Computed values

With r²SCAN, we obtain for Na3TlCl4 (Pmmm, #47) a bandgap (r2SCAN, SOC not included) of 3.24 eV.

Calculations on LiPdGaO4 (Imma, #74) with r²SCAN yield a bandgap (r2SCAN, SOC not included) of 1.62 eV.

With r²SCAN, we obtain for (NH4)2SrFe(CN)6·2H2O (C2/c) a bandgap (r2SCAN, SOC not included) of 4.72 eV.

Calculations on TlSbO2 (C2/c) with r²SCAN yield a bandgap (r2SCAN, SOC not included) of 1.39 eV.

With r²SCAN, we obtain for Ba3PtS2 (Immm, #71) a bandgap (r2SCAN, SOC not included) of 2.34 eV.

Calculations on Sn3As2Te2S4 (R-3m, #166) with r²SCAN yield a bandgap (r2SCAN, SOC not included) of 0.14 eV.

With r²SCAN, we obtain for Ba3Y2O6 (I4/mmm) a bandgap (r2SCAN, SOC not included) of 3.00 eV.

With r²SCAN, we obtain for CaAl2Se2S2 (Cccm, #66) a bandgap (r2SCAN, SOC not included) of 3.77 eV.